First-principles data

r2SCAN meta-GGA predicts that cubic ZrRuAl$_3$ [Pm-3m, No. 221] has an electric field gradient V$_{zz}$ at Zr of 11.9 ×10²¹ V/m², a (V$_{xx}$ − V$_{yy}$)/V$_{zz}$ at the Zr site of 0.00, a Zr quadrupolar coupling magnitude of 50.7 MHz, a maximum zirconium nuclear quadrupole resonance (NQR) frequency of 15.2 MHz, an electric field gradient V$_{zz}$ at Ru of 3.36 ×10²¹ V/m² and a (V$_{xx}$ − V$_{yy}$)/V$_{zz}$ at the Ru site of 0.00.
r2SCAN+rVV10 predicts that C7H7BrN2O [P-1] has an elastic modulus c$_{44}$ of 8.6 GPa, an elastic modulus c$_{55}$ of 7.6 GPa, an elastic modulus c$_{66}$ of 4.1 GPa, an elastic modulus c$_{14}$ of -1.0 GPa, an elastic modulus c$_{15}$ of -2.4 GPa and an elastic modulus c$_{16}$ of -1.4 GPa.
r2SCAN+rVV10 shifted to the HSE06 gap gives FrAcPo2 [R-3m] a calculated absorption onset relative to the band gap of 0.21 eV, a direct absorption edge (α = 10 μm⁻¹) of 2.59 eV, a coefficient of direct absorption for 589 nm light of 0.00 per μm and an ideal solar cell efficiency for a 0.5 μm thick absorber with direct absorption only of 13.4 %.
r2SCAN meta-GGA gives rhombohedral KPd$_2$S$_3$ [R-3m, No. 166] an electron effective mass m* of 0.49 m_e.
r2SCAN meta-GGA gives the orthorhombic YNiIn$_2$ (0 0 1) surface [Cmcm, No. 63] (10.9 Å film) a calculated electronic band gap of 0.00 eV.
DFT (PBEsol) gives LaY2HfO [P4/mmm] a lowest optical phonon frequency at Γ (imaginary shown as negative) of 89.51 cm⁻¹, a phonon-limited basal-plane resistivity at 300 K of 56.18 μΩ cm, a phonon-limited electrical resistivity ρ$_c$ at 300 K of 41.12 μΩ cm, an electron-phonon coupling strength λ of 0.538 and an average distance an electron travels between collisions at 300 K of 3.146 nm.
r2SCAN meta-GGA predicts that NiIr4In5 [P4/mmm] has an imaginary part of the interband dielectric function at 3 eV of 11 and an imaginary part of the interband dielectric function at 5 eV of 8.9.
HSE06 + SOC gives conduction electrons in β-potassium carbonate a thermopower at 300 K for a doping level of 1e+18 cm⁻³ of -425 μV K⁻¹, a thermopower at 300 K for a doping level of 1e+19 cm⁻³ of -233 μV K⁻¹ and a thermopower at 300 K for a doping level of 1e+20 cm⁻³ of -80 μV K⁻¹.
r2SCAN+rVV10 gives tetragonal ordered MgTe$_{0.75}$Se$_{0.25}$ [P-4m2, No. 115] a modulus of rigidity (G) of 14 GPa and a Young's modulus E of 37 GPa.
r2SCAN meta-GGA predicts that the tetragonal ZrGa (0 0 1) surface [I4$_1$/amd, No. 141] has a ΔE_F* (r2SCAN) of -2.369 eV.
r2SCAN with HSE06 band edges gives the V$_{Sn}$ defect in tetragonal Ag$_2$MgSnS$_4$ [P-42m, No. 111] (in the growth that favours it most) (remark: further charges may be stable) a defect formation energy E^f for a mid-gap Fermi level of 2.81 eV.
r2SCAN+rVV10 with HSE06 band edges gives the N$_{Te}$ defect in sulvanite Cu$_3$NbTe$_4$ [P-43m, No. 215] (in the growth that favours it most) an E$_f$(q = 0, E$_F$ = E$_{VBM}$) of 2.95 eV and an E$_f$(q = -1, E$_F$ = E$_{VBM}$) of 3.04 eV.
r2SCAN meta-GGA gives TiV2W [Fm-3m] a shortest Ti–V distance of 2.69 Å and a shortest V–W distance of 2.69 Å.
HSE06 hybrid DFT gives rhombohedral TiNb$_2$AlC$_3$ [R3m, No. 160] a calculated electronic band gap of 0.00 eV.
PET-OMAD-S (machine-learned potential) gives rhombohedral RbIrTe$_2$ [R-3m, No. 166] (remark: without LO-TO splitting) an ω$_{max}$(Γ) of 173 cm⁻¹.
DFT (PBEsol) predicts that tetragonal Zr$_5$Mo$_2$ [I4/mmm, No. 139] has an elastic stiffness coefficient c$_{33}$ of 142.1 GPa, an elastic stiffness coefficient c$_{44}$ of 55.44 GPa, a Voigt-Reuss-Hill Poisson ratio ν$_{VRH}$ of 0.328, a v$_L$ (polycrystal) of 4.911 km s⁻¹, a polycrystalline transverse sound velocity of 2.483 km s⁻¹ and a θ$_D$ from elastic constants of 305.1 K.
r2SCAN+rVV10 gives orthorhombic Ca$_2$ZnSb$_2$ [Ibam, No. 72] an electric field gradient V$_{zz}$ at Ca of -0.61 ×10²¹ V/m², a (V$_{xx}$ − V$_{yy}$)/V$_{zz}$ at the Ca site of 0.62, a Ca quadrupolar coupling magnitude of 0.597 MHz, a maximum calcium nuclear quadrupole resonance (NQR) frequency of 0.123 MHz, an electric field gradient V$_{zz}$ at Zn of 1.48 ×10²¹ V/m² and a (V$_{xx}$ − V$_{yy}$)/V$_{zz}$ at the Zn site of 0.03.
r2SCAN meta-GGA predicts that orthorhombic Sc$_3$Fe [Cmcm, No. 63] has a resistivity–mean free path product along the worst axis of 57.4 ×10⁻¹⁶ Ω m².
r2SCAN+U predicts that monoclinic Ca$_2$SnVO$_6$ [P2$_1$/c, No. 14] has a 300 K effective density of valence-band states N$_V$ of 3.3e+20 cm⁻³, an energy separation to the next valence band of the same spin of 0.04 eV and an energy separation between the spin-up and spin-down valence-band maxima of 1.62 eV.
r2SCAN meta-GGA predicts that tetragonal Ti$_2$CoAl$_3$ [P4/mmm, No. 123] has a largest site-resolved magnetic moment of 0.71 Bohr magnetons, a magnetisation μ$_{0M}$ of 0.00 T, a modulus of the electron spin polarization P(E$_F$) of 0.00 % and an energy of the lowest non-ferromagnetic order relative to the ferromagnetic state of -6 meV per magnetic atom.
r2SCAN+rVV10 gives tetragonal Cs$_2$TlHCl$_6$ [I4mm, No. 107] a mean atomic volume of 28.9 A^3/atom.
r2SCAN+rVV10 predicts that orthorhombic SiOF$_2$ [Pnna, No. 52] has a hole effective mass along the b axis of 4.6 m_e and a hole effective mass along a of 17 m_e.
PET-MAD-S 1.6 (machine-learned potential) gives orthorhombic MgScPt [Pnma, No. 62] a lowest optical phonon frequency at Γ (imaginary shown as negative) of 44.89 cm⁻¹.
r2SCAN+U gives orthorhombic Co$_6$OF$_{11}$ [Amm2, No. 38] an elastic modulus c$_{44}$ of 6.7 GPa, an elastic modulus c$_{55}$ of 42.8 GPa and an elastic modulus c$_{66}$ of 40.7 GPa.